{"formula": "SrIr4Si3", "sg": "No. 123", "xc": "r2SCAN", "volume of the unit cell [Å³]": 132.6, "number of formula units Z": 1}
{"formula": "double perovskite Ba2YSbO6", "xc": "PET-OMAD-S (machine-learned potential)", "volume of the unit cell (40 atoms) [Å³]": 594.8, "volume per atom [Å³]": 14.87}
{"formula": "fluorite-type PtGa2", "sg": "Fm-3m", "xc": "WC", "volume of the unit cell [Å³]": 208.0, "number of atoms in the cell": 12, "volume per atom [Å³]": 17.33}
{"formula": "BiAuF6", "sg": "No. 225", "xc": "r2SCAN", "volume of the unit cell (32 atoms) [Å³]": 649.5, "volume per atom [Å³]": 20.30}
{"formula": "Y2Pt6Al", "sg": "No. 12", "xc": "PBEsol", "volume of the unit cell (Z = 2) [Å³]": 317.3, "volume per atom [Å³]": 17.63}
{"formula": "tungsten tetraboride (WB4)", "sg": "No. 71", "xc": "MACE-MPA-0 (machine-learned potential)", "volume of the unit cell (10 atoms) [Å³]": 86.43}
{"formula": "ScZr7N8", "sg": "C2/m", "xc": "r²SCAN+rVV10", "volume of the unit cell [Å³]": 380.8, "number of formula units Z": 2}
{"formula": "BeCd3SeTe3", "sg": "Cm", "xc": "r²SCAN+SOC", "volume of the unit cell (16 atoms) [Å³]": 482.6}
{"formula": "ZrSnSe4", "sg": "No. 10", "xc": "rev-vdW-DF2", "volume of the unit cell (6 atoms) [Å³]": 155.6}
{"formula": "MnPd3O4", "sg": "Pm-3n", "xc": "r²SCAN+U", "volume of the unit cell [Å³]": 186.4, "number of atoms in the cell": 16}
{"formula": "BaLaSi2", "sg": "No. 63", "xc": "r2SCAN", "volume of the unit cell [Å³]": 467.9, "number of atoms in the cell": 16}
{"formula": "Mn2Co3IrSi2", "sg": "No. 224", "xc": "r2SCAN", "volume of the unit cell [Å³]": 187.2, "number of formula units Z": 2}
{"formula": "W5Mo4", "sg": "No. 139", "xc": "r2SCAN", "volume of the unit cell [Å³]": 284.2, "number of atoms in the cell": 18}
{"formula": "MgBe7S5Se3", "sg": "No. 156", "xc": "HSE06", "volume of the unit cell (16 atoms) [Å³]": 260.4}
{"formula": "ReIr2Ge5As2", "sg": "I4mm", "xc": "r2SCAN", "volume of the unit cell (Z = 4) [Å³]": 665.6}
{"formula": "RhPdAs", "sg": "F-43m", "xc": "PET-OMat-S (machine-learned potential)", "volume of the unit cell (12 atoms) [Å³]": 197.3}